Computed values

KRhSe2 [R-3m, rhombohedral] / DFT (PBEsol) / Debye characteristic temperature from elastic data 275.8 K
MgBe2As2 [P-3m1, trigonal] / HSEsol / calculated bandgap energy 0.94 eV
BiMn3(BO3)4 [C2] / r2SCAN+U / elastic modulus c46 -5.9 GPa
CsRbLa2Th2Ti2O12 [P-4, tetragonal] / DFT (r2SCAN) (remark: with most of the surface rearranged) / degree of elongation of the equilibrium particle shape 1.05 / Wulff shape flatness 1 / weighted surface energy of the Wulff shape 0.83 J/m2 / formation energy of a 5 nm nanoparticle -3.277 eV atom⁻¹ / sphericity (Wulff construction) 0.93
Nb2ZnIn [P4/mmm] / DFT (r2SCAN) / unscreened Drude ħω_p 5.18 eV / smallest principal Drude plasma energy ħω_p 3.85 eV / lowest plasmon frequency 15.92 eV / fraction of incident sunlight absorbed by an opaque specimen 42 % / luminous transmittance T_lum for a 10 nm thin film 25 % / hyperbolic bandwidth 0.00 eV
CaP4O11 [Cmce, orthorhombic], Cl substituting for O, Wyckoff position 8f (0, 0.13, 0.4) / r2SCAN with HSE06 band edges / ZPL energy for hole capture by the -1 charge state 3.94 eV / reorganization energy for hole capture by the q = -1 defect 1.83 eV / mean energy of the phonons coupled to hole capture by a centre of charge -1 60 meV / classical activation energy for non-radiative capture of a hole by the defect with charge -1 0.60 eV / emission peak energy for radiative hole capture in charge state -1 2.10 eV / full width at half maximum of the emission band at 300 K for hole capture at charge -1 0.86 eV
LaYZn2As2O2 [P4mm, tetragonal], vacancy on the Zn sublattice / hybrid DFT (HSE06) (remark: further charges may be stable) / transition level ε(0/2-) measured from the VBM 0.19 eV / transition level ε(0/2-) measured down from the CBM 1.38 eV
Zn(C2NF3)2(AsF6)2 [P21/c, monoclinic] / r2SCAN+rVV10 / highest lattice vibrational frequency 2413 1/cm / ⟨ω_ph⟩ 449 1/cm / Debye temperature θ_D from the average phonon frequency 861 K / largest phonon band gap 1170 1/cm / zero-point energy (ZPE) 83.4 meV per atom / specific heat at constant volume at 298 K 0.751 kJ/(kg K)
GdB2C2 [P4/mbm, tetragonal] / DFT (r2SCAN) / ρλ figure of merit along the worst transport axis 20.4 ×10⁻¹⁶ Ω m²
LiY6Ni2 [Immm, orthorhombic], (101) face, NM calculation / DFT (PBEsol) / WF 3.25 eV
AgCuHgSiSe4 [I-4, tetragonal] / r2SCAN+SOC (remark: The undoped crystal's own electrons and holes change the coefficient by 10 μV/K or more up to 10¹⁸ per cm³ at 300 K, up to 10¹⁹ at 600 K and up to 10²⁰ at 900 K, and the second set's often at heavier doping and lower temperature too. Those values, of which some even have their sign reversed, hang on the gap, and on giving electrons and holes the same relaxation time. r2SCAN usually makes a gap too narrow. HSE06 gives these bands a gap of 0.80 eV) / S (undoped, τ ∝ 1/DOS, 300 K) -194 uV/K / S (undoped, τ ∝ 1/DOS, 600 K) -90 uV/K / S (undoped, τ ∝ 1/DOS, 900 K) -59 uV/K
Ba5Sb3 [P63/mcm, hexagonal] / r2SCAN+rVV10 shifted to the HSE06 gap / long-wavelength index of refraction 3.28 / high-frequency dielectric constant ε_∞ 10.8 / n at 589 nm 3.79 / birefringence in the long-wavelength limit 0.037 / birefringence Δn at 589 nm 0.385 / direct-transition absorption onset at α = 1 × 10⁴ cm⁻¹ 0.74 eV
Li8Ta2O9 [P-1, triclinic], Dy substituting for Li, 2i site, fractional coordinates 0.29, 0.63, 0.05, growth regime where this defect forms most readily / r2SCAN with HSE06 band edges (remark: further charges may be stable) / defect formation energy at the valence band maximum (q = +2) -6.60 eV / defect formation energy at the valence band maximum (q = +1) -1.87 eV / defect formation energy at the valence band maximum (q = 0) 3.18 eV
Ca3Tl5 [Cmcm, orthorhombic] / DFT (r2SCAN) / unscreened Drude ħω_p 3.34 eV / lowest plasmon frequency 10.33 eV / negative of the ratio of the real to the imaginary part of the permittivity at 633 nm 1.1 / fraction of incident sunlight absorbed by an opaque specimen 26 % / luminous transmittance T_lum for a 10 nm thin film 30 % / hyperbolic bandwidth 0.00 eV
CeMn2Si2 [I4/mmm, tetragonal], (001) face, top layer Ce, then Si / DFT (r2SCAN) / WF 2.41 eV
CoNiAgIr [Pmm2, orthorhombic], lattice parameters set to CoNiAgCu values / DFT (r2SCAN) / mean NN distance 2.528 Å / mean bond length between the Ir site and its 12 nearest neighbours 2.608 Å